First-principles data

DFT (r2SCAN) gives CaGeF (space group R3̄m, no. 166) (at a temperature of 600 K) a lattice thermal conductivity within one 100 nm grain (a) of 1.8 W/(m K), a lattice thermal conductivity within one 100 nm grain (b) of 1.8 W/(m K) and a lattice thermal conductivity within one 100 nm grain (c) of 1.6 W/(m K).
r2SCAN+U+rVV10 predicts that MnH₁₀As₄O₁₆ (space group P1̄, no. 2) has a volume of 10.5 Å³/atom.
DFT (r2SCAN) gives HfPd₇Ge₂ (space group I4/mmm, no. 139) a field gradient Vzz (Hf) of -3.16 ×10²¹ V/m², a field gradient's asymmetry (Hf) of 0.00, a quadrupole coupling size (Hf) of 257 MHz, a highest NQR line (Hf) of 55.1 MHz, a field gradient Vzz (Ge) of -0.66 ×10²¹ V/m² and a field gradient's asymmetry (Ge) of 0.00.
DFT (r2SCAN) predicts that KCOF₃ (space group P2₁/c, no. 14) has a field gradient Vzz (O) of 11.9 ×10²¹ V/m², a field gradient's asymmetry (O) of 0.07, a quadrupole coupling size (O) of 7.36 MHz and a highest NQR line (O) of 2.20 MHz.
DFT (r2SCAN) gives Mn₅Fe₅Si₂C₂ (space group Cmcm, no. 63) a plasma frequency of 2.42 eV, a rms Fermi velocity of 2.31 ×10⁵ m/s, a resistivity times mean free path of 21.4 ×10⁻¹⁶ Ω m², a lowest plasma frequency of 1.97 eV, a highest plasma frequency of 2.83 eV and a resistivity times mean free path along best axis of 15.7 ×10⁻¹⁶ Ω m².
r2SCAN shifted to the HSE06 gap gives Mg₂ZnAs₂ (space group P3m1, no. 156) a calculated onset above band gap of 0.42 eV, an onset of direct absorption at 10 per μm of 2.52 eV, a direct absorption at 589 nm of 3.3 per μm and an efficiency of an ideal solar cell 0.5 μm thick by direct absorption of 20.3 %.
DFT (r2SCAN) predicts that Y₃Au₂ (space group P4/mbm, no. 127) has an interband ε2 (3 eV) of 4.5 and an interband ε2 (5 eV) of 6.4.
DFT (r2SCAN) gives Nb₅Si₃ (space group I4/mcm, no. 140) a shear modulus of 135 GPa and a Young's modulus of 332 GPa. When it is measured, the Young's modulus is 330 GPa.
DFT (r2SCAN) gives La₂CuZn₇ (space group P4̄m2, no. 115) an interband ε2 (0.5 eV) of 84, an interband ε2 (0.75 eV) of 57, an interband ε2 (1 eV) of 41, an interband ε2 (1.25 eV) of 30, an interband ε2 (1.5 eV) of 22 and an interband ε2 (2 eV) of 14.
r2SCAN+U gives Cs₂FeO₄ (space group Pnma, no. 62) a gap slope with pressure of -0.6 meV/GPa, a calculated gap slope with log volume of 0.01 eV, a calculated least direct gap slope with log volume of -0.01 eV, a log moment slope with log volume of 0.06 and a hydrostatic bulk modulus of 26.0 GPa.
DFT (r2SCAN) gives CuPu₃S₆ (space group Cmc2₁, no. 36) a states at the Fermi level of 0.84 per eV per atom.
r2SCAN+rVV10 gives C₁₈H₁₄BrNO (space group P2₁, no. 4) a quadrupole coupling size (N) of 3.80 MHz, a highest NQR line (N) of 2.98 MHz, a field gradient Vzz (Br) of 74.1 ×10²¹ V/m², a field gradient's asymmetry (Br) of 0.15, a quadrupole coupling size (Br) of 553 MHz and a highest NQR line (Br) of 278 MHz.
strained cells' levels (r2SCAN, without spin-orbit coupling) gives wurtsalt ZnZrN₂ (space group P3m1, no. 156) a holes' deformation potential of 1.2 eV.
DFT (r2SCAN) predicts that Mg4CuAg3 (space group P4/mmm) has a states at the Fermi level per eV per atom of its element (Cu 3d) of 0.057 and a states at the Fermi level per eV per atom of its element (Ag 4d) of 0.027.
DFT (r2SCAN) gives a (0001)-oriented surface of MgAu₂Ga (space group P6₃/mmc, no. 194) (terminated by half a plane of Au over Mg) a work function of 3.81 eV.
hybrid DFT (HSE06) predicts that CdI2-type NiTe₂ (remark: doubtful: it includes the strain energy of another functional's geometry) has an energy relative to the R-3m structure of -22.48 meV/atom.
DFT (r2SCAN) predicts that the beryllium 1s core state in zinc-blende BeSe (space group F4̄3m, no. 216) (reference: beryllium, in space group 194) has a binding energy from the valence band top of 111.99 eV, a binding energy shift of 0.19 eV, an initial state part of the shift of -0.37 eV and a screening part of the shift of 0.56 eV.
DFT-PBEsol predicts that YNiAl2 (space group Cmcm) has a phonon-limited resistivity at 300 K of 22.2 μΩ cm.
DFT (r2SCAN) gives KEuSiS₄ (space group P2₁, no. 4) a rms displacement along one axis at 298 K (K) of 0.178 Å, a rms displacement along one axis at 298 K (Eu) of 0.112 Å, a rms displacement along one axis at 298 K (Si) of 0.109 Å and a rms displacement along one axis at 298 K (S) of 0.124 Å.
r2SCAN+rVV10 gives Pm-3m Ti3AlC(100) on F-43m CdSe(110) (remark: this method failed a lab check: work of separation) a work of separation of 1.58 J/m².
r2SCAN+U predicts that Ba₃NiO₅ (space group I4/mcm, no. 140) has a nearest neighbours (Ni–O) of 1.82 Å and a nearest neighbours (Ba–O) of 2.62 Å.
DFT (r2SCAN) predicts that Zn₃S₂Se (space group R3m, no. 160) has a volume of 20.6 Å³/atom.
MS1 predicts that BaMg2S3 (space group Immm) has a volume of 23.3 Å³/atom.
DFT (r2SCAN) predicts that dilute-limit Sc incorporation in hexagonal Mn₃Sn (space group P6₃/mmc, no. 194) (remark: it replaces Mn) has a heat of solution at saturation of 0.61 eV, a change of volume of 8.6 Å³ per solute atom and a solute moment of 0.3 μB.
r2SCAN+U gives MgCrF6 (space group R-3) (at 300 K) a cubic forces at classical thermal displacements percent of harmonic of 18, a four phonon percent of heat carrying phonons scattering of 13 and a tunnelling percent of conductivity of 7.
r2SCAN+rVV10 gives trigonal ThCu₂P₂(0001)/rhombohedral Al₂O₃(0001) a work of separation of 0.857 J/m², a shortest distance across of 2.05 Å and an interface dipole of -0.172 eV.
hybrid DFT (HSE06) gives Ti₄Nb₇Mo (space group I4/mmm, no. 139) a lowest optical phonon at the zone centre (negative if imaginary) of -109.7 cm⁻¹.
DFT (r2SCAN) predicts that B20 RuGe (space group P213) has an electronic permittivity by r2SCAN of 42.95.
r2SCAN+rVV10 predicts that SeS₂ (space group P1, no. 1) has an elastic constant (C44) of 5.7 GPa, an elastic constant (C55) of 2.7 GPa, an elastic constant (C66) of 5.3 GPa, an elastic constant (C14) of -1.0 GPa, an elastic constant (C15) of 0.2 GPa and an elastic constant (C16) of -0.1 GPa.
DFT (r2SCAN) gives Sr₂CuZrS₅ (space group Cmc2₁, no. 36) a mean Bader basin volume (Sr) of 18.2 Å³, a mean Bader basin volume (Cu) of 12.8 Å³, a mean Bader basin volume (Zr) of 12.6 Å³ and a mean Bader basin volume (S) of 27.9 Å³.
OFR2 gives CaGa₂As₂O₇ (space group R32, no. 155) a volume of 15.1 Å³/atom.
WC gives WFe₃Si₂ (space group P4/mmm, no. 123) a calculated band gap of 0.00 eV.